Computed values

r²SCAN run on Ti4AlC2P (P-6m2) finished: field gradient Vzz (P) = -3.74 ×10²¹ V/m², field gradient's asymmetry (P) = 0.00
r²SCAN run on BiIn₄Mg₃ (#12) finished: field gradient Vzz (Bi) = -28.0 ×10²¹ V/m², field gradient's asymmetry (Bi) = 0.49, quadrupole coupling size (Bi) = 285 MHz, highest NQR line (Bi) = 46.6 MHz
r²SCAN run on Ir₂FeCa₂ (#71) finished: field gradient Vzz (Ca) = -3.67 ×10²¹ V/m², field gradient's asymmetry (Ca) = 0.66, quadrupole coupling size (Ca) = 3.62 MHz, highest NQR line (Ca) = 0.740 MHz, field gradient Vzz (Fe) = -6.70 ×10²¹ V/m²
r²SCAN run on AgO (P42/mmc) finished: field gradient Vzz (Ag) = 10.7 ×10²¹ V/m², field gradient's asymmetry (Ag) = 0.41, field gradient Vzz (O) = -0.61 ×10²¹ V/m², field gradient's asymmetry (O) = 0.00, quadrupole coupling size (O) = 0.375 MHz, highest NQR line (O) = 0.113 MHz